DFT-r2SCAN run on Al5La2Pd4 [Fmmm, orthorhombic] finished: number of electrons in occupied 5d states per La atom = 2.1, occupied La 5d band center relative to the Fermi level = -2.22 eV, number of electrons in occupied 4f states per La atom = 0.1, occupied La 4f band center relative to the Fermi level = -2.04 eV, number of electrons in occupied 4d states per Pd atom = 9.3, occupied Pd 4d band center relative to the Fermi level = -3.57 eV
r²SCAN+rVV10 run on C17H13CuN3O6 [C2, monoclinic] finished: electron DOS mass mde = 13 m_e, conduction band effective density of states Nc at 300 K = 1.2e+21 cm⁻³, energy difference from the first conduction band to the next with the same spin = 0.26 eV, absolute energy difference between the majority- and minority-spin conduction band edges = 0.93 eV, density of states effective mass of holes = 8.6 m_e, hole effective density of states (Nv) at 300 K = 6.3e+20 cm⁻³
DFT-r2SCAN run on H8K2Mg3 [C2/m, monoclinic] finished: ΔHf = -0.30 eV/atom
r²SCAN+rVV10 run on C14H12CoN8 [P-1, triclinic] finished: effective mass mn* for electrons 8° away from the a axis = 5.1 m_e, me* at 9° from b = 30 m_e
DFT-HSE06 run on cubic diamond (C), defect pair of a substitutional S atom and a substitutional Al atom finished: binding energy (positive means attraction) for p-type limit, EF = Ev = 1.60 eV, binding energy (positive means attraction) for EF = Ev + Eg/2 = 2.38 eV, binding energy (positive means attraction) for n-type limit, EF = Ec = 0.27 eV, binding energy (positive means attraction) for neutral defects = 3.96 eV
r²SCAN with HSE06 band edges run on V3Rh/GaAs(100) contact (remark: this method failed its lab check) finished: n-type Schottky barrier = 0.71 eV, p-type Schottky barrier = 0.51 eV
r²SCAN + SOC run on YAlO3 [R-3c], electrons finished: Seebeck coefficient at 300 K and a carrier concentration of 1e+18 cm⁻³ = -626 μV K⁻¹, Seebeck coefficient at 300 K and a carrier concentration of 1e+19 cm⁻³ = -427 μV K⁻¹, Seebeck coefficient at 300 K and a carrier concentration of 1e+20 cm⁻³ = -231 μV K⁻¹, Seebeck coefficient at 300 K and a carrier concentration of 1e+21 cm⁻³ = -72 μV K⁻¹
r²SCAN + SOC run on Cs2In3 [I4/mmm, tetragonal], conduction-band electrons (remark: The undoped crystal's own electrons and holes change the coefficient by 10 μV/K or more up to 10¹⁹ per cm³ at 300 K, up to 10¹⁹ at 600 K and up to 10²⁰ at 900 K, and the second set's often at heavier doping and lower temperature too. Those values hang on the overlap, and on giving electrons and holes the same relaxation time. r2SCAN can close a real gap. HSE06 gives these bands a gap of 0.16 eV) finished: Seebeck coefficient at 300 K and a carrier concentration of 1e+18 cm⁻³ = -86 μV K⁻¹, Seebeck coefficient at 300 K and a carrier concentration of 1e+19 cm⁻³ = -91 μV K⁻¹, Seebeck coefficient at 300 K and a carrier concentration of 1e+20 cm⁻³ = -39 μV K⁻¹